First-principles data

* hexagonal CaMg6Y [P-6m2]: r2SCAN-L density of states within about 0.4 eV of the Fermi level 0.685 states/eV per atom
* orthorhombic Na4VO4(OH) [Pnma]: r2SCAN quadrupole coupling size (H) 0.316 MHz, highest NQR line (H) 0.237 MHz
* tetragonal Sr2GeO4 [I4/mmm], +1.5% (001) biaxial strain, out-of-plane dimension fixed: vdW-DF3-opt2 calculated band gap 2.54 eV
* HfPt9Al2 [P4/mmm]: r2SCAN states at the Fermi level 0.53 per eV per atom